Simulation summary

Within r²SCAN+rVV10, hexagonal InW2N3 (P-6m2) is found to have a unit cell volume (6 atoms) of 71.04 Å³. Ga2Al2P3Bi (P3m1) was studied in GGA-PBEsol, where its volume of the conventional unit cell (Z = 1) equals 181.5 Å³ and its volume per atom equals 22.69 Å³. Within r²SCAN, hexagonal CoRh (P-6m2) is found to have a unit-cell volume (Z = 1) of 25.18 Å³. Cu3P2 (P-4m2) was studied in MACE-MPA-0 (machine-learned potential), where its unit cell volume equals 71.70 Å³, its number of formula units Z equals 1 and its volume per atom equals 14.34 Å³.